Calculated properties

r²SCAN predicts that GaS₃Y₄ [I4/mmm, no. 139] has an abs. cross section per particle volume (small sphere in water, 400–700 nm) of 24 μm²/μm³ and an abs. cross section per particle volume (small sphere in water, 700–1350 nm) of 8.5 μm²/μm³.